| formula | space group | theory | result | experiment |
|---|---|---|---|---|
| nadorite (PbSbO2Cl) | - | r2SCAN | energy above hull 0.0 meV/atom; cohesive energy 3.92 eV/atom; density 6.93 g/cm³; formation energy with spin-orbit coupling -1.378 eV/atom | density 7.02 g/cm³ (nadorite, single crystal, measured specific gravity) |
| SnZn2Rh4V | P4/mmm, No. 123 | r2SCAN | bulk modulus 200 GPa | - |
| ZnHfSc2N | P4/mmm, No. 123 | r2SCAN | elastic constant (C11) 262 GPa; elastic constant (C12) 48.5 GPa; elastic constant (C13) 60.0 GPa; elastic constant (C33) 320 GPa; elastic constant (C44) 95.0 GPa; elastic constant (C66) 90.3 GPa | - |
| GaZr3O | Cmcm, No. 63 | r2SCAN | unscreened plasma energy of free electrons 3.39 eV; least unscreened plasma energy over polarisations 1.85 eV; lowest plasmon 16.51 eV; sunlight absorbed by an opaque piece 46 %; daylight through a 10 nm film 25 %; width of hyperbolic range 0.00 eV | - |